Computed values

Within r²SCAN, Fe0.82B0.13C0.05 amorphous alloy (remark: a learned potential made the glass) is found to have a mass density (ρ) of 7.368 g/cm^3, a mean coordination number ⟨r⟩ of 12.1, a mean bond length ⟨d⟩ of 2.489 Å and an energy of formation ΔE_f of 0.093 eV/atom.
Within r2SCAN+rVV10, a-Bi0.52Al0.32Zr0.16Ox (remark: a learned potential made the glass) is found to have a mass density (ρ) of 6.775 g/cm^3, a Young modulus of 73.654 GPa, a mean coordination of the cations of 5.096, a mean bond length ⟨d⟩ of 2.119 Å and an energy of formation ΔE_f of -2.317 eV/atom.
a-Ta0.65N0.35 was studied in r²SCAN (remark: a learned potential made the glass; some cells are partly ordered), where its mass density (ρ) equals 14.6 g/cm^3.
Within r2SCAN+rVV10, amorphous indium gallium tin oxide (Ga/(In+Ga+Sn) = 0.35, Sn/(In+Ga+Sn) = 0.28) (remark: a learned potential made the glass) is found to have a mass density (ρ) of 6.327 g/cm^3, a Young modulus of 114.598 GPa, a mean coordination of the cations of 5.408, a mean bond length ⟨d⟩ of 2.053 Å and an energy of formation ΔE_f of -1.841 eV/atom.
Mg2In3Bi2 in C2/m, No. 12 was studied in r2SCAN+rVV10, where its calculated density equals 7.18 g/cm^3.
Within r²SCAN, Ca3Fe2Sn7 in Cmmm, No. 65 is found to have a calculated density of 5.86 g/cm^3.
Within r²SCAN, Ba2Pt4Zn3Sn in P-4m2 (remark: elastically unstable) is found to have a calculated density of 10.6 g/cm^3.
Within r²SCAN, BaZrN2 in P4/nmm, No. 129 is found to have a calculated density of 5.83 g/cm^3 and a cohesive energy E_c of 5.86 eV/atom.
Nb4Al2BC in P312 was studied in r²SCAN, where its calculated density equals 6.249 g/cm^3, its average nearest-neighbour interatomic distance equals 2.361 Å, its lattice parameter along the a axis equals 5.435 Å, its c lattice constant equals 13.97 Å and its ⟨d⟩ from the Al site to its 12 NNs equals 3.007 Å.
Within r²SCAN, V2CS2 in R-3m, No. 166 is found to have a calculated density of 4.19 g/cm^3, a decomposition energy (negative if stable) of 256 meV per atom, a cohesive energy E_c of 5.37 eV/atom and a density of states at the Fermi energy of 0.22 per eV per atom.
ScMg2Au3 in P-3m1 was studied in r²SCAN, where its calculated density equals 10.45 g/cm^3, its decomposition energy (negative if stable) equals 8 meV per atom, its cohesive energy E_c equals 3.67 eV/atom and its density of states at the Fermi energy equals 0.42 per eV per atom.
Ba2CrRuO6 in P63mc was studied in r²SCAN, where its calculated density equals 6.53 g/cm^3, its decomposition energy (negative if stable) equals -30 meV per atom and its cohesive energy E_c equals 5.49 eV/atom.
Within r2SCAN+rVV10, Mg3WO6 in R3, No. 146 is found to have a calculated density of 5.62 g/cm^3, a decomposition energy (negative if stable) of 23 meV per atom and a cohesive energy E_c of 5.90 eV/atom.
Within r²SCAN, MgPd5S in P4/mmm is found to have a calculated density of 9.16 g/cm^3, a decomposition energy (negative if stable) of 30 meV per atom, a cohesive energy E_c of 4.04 eV/atom and a density of states at the Fermi energy of 0.35 per eV per atom.
Within LDA, Mg2Rh2Hg in Cmcm is found to have a calculated density of 9.84 g/cm^3 and a density of states at the Fermi energy of 0.45 per eV per atom.
ZnSnO2 in Imma was studied in HSE06+D3, where its calculated density equals 5.301 g/cm^3, its average nearest-neighbour interatomic distance equals 2.054 Å, its lattice parameter along the a axis equals 5.441 Å, its lattice parameter b equals 5.525 Å, its c lattice constant equals 9.007 Å and its ⟨d⟩ from the Zn site to its 4 NNs equals 2.005 Å.